r2SCAN+rVV10 gives orthorhombic Na2EuMgSb2 (Pmc21, No. 26) an electron mass (along a) of 0.27 m_e, an electron mass (along c) of 0.40 m_e and an electron mass (along b) of 5.6 m_e. DFT-r2SCAN predicts that orthorhombic Ba3CaSi2 (Ibam, No. 72) has an electron mass (along a) of 0.13 m_e, an electron mass (along c) of 0.15 m_e and an electron mass (along b) of 1.1 m_e.